First-principles data

Task: estimate the GGA-PBEsol result for hexagonal La$_{6}$InSn$_{2}$ (space group No. 189).
Answer: unit cell volume 287.9 Å³ and number of atoms in the cell 9

Task: estimate the Stillinger-Weber (force field) result for ZnTe (space group I4/m).
Answer: unit cell volume (16 atoms) 603.2 Å³